Simulation summary

LiRh6As4 (space group P-6m2) / r2SCAN meta-GGA / magnetic moment per formula unit: 0.00 μB
LiMgPdSn (space group F-43m) / r²SCAN+rVV10 / net magnetic moment: 0.00 μB per formula unit
V2CoPtH (space group P4/mmm) / r2SCAN meta-GGA / magnetic moment per formula unit: 0.04 μB
La4Th (space group I4/m) / r2SCAN meta-GGA / net magnetic moment: 0.00 μB per formula unit
CdAlSbTe (space group R3m) / r²SCANh / magnetic moment: 0.00 μB per formula unit
Cu5Ga5O10N2 (space group P2/m) / r²SCAN+U+rVV10 / magnetic moment: 0.00 μB/formula unit
RbCoO2 (space group Pna21) / r2SCAN meta-GGA / magnetic moment: 0.00 μB per formula unit
YAl (space group Pm-3m) / r²SCAN+rVV10 / net moment per formula unit: 0.00 μB
TlNiTeO6 (space group P42nm) / r²SCAN+U / magnetic moment: 0.00 μB per formula unit
Hf3NiN (space group Cmcm) / r2SCAN meta-GGA / total magnetic moment per formula unit: 0.00 μB
Tl5Te3 (space group I4/mcm) / r2SCAN meta-GGA / total spin moment: 0.00 μB/formula unit
Ba4Ti2MnO10 (space group I4/mmm) / r2SCAN meta-GGA (remark: another spin order may be lower) / net magnetic moment: 3.08 μB per formula unit
WCrO6 (space group P4/mmm) / DFT (PBE) / magnetic moment: 0.21 μB/formula unit
Ca2Pt2Zn (space group Immm) / r2SCAN meta-GGA / magnetic moment per formula unit: 0.00 μB
NaCoPdO4 (space group Imma) / r2SCAN meta-GGA / magnetic moment: 0.00 μB per formula unit
NaThGeH (space group P-6m2) / r2SCAN meta-GGA / magnetic moment: 0.00 μB/formula unit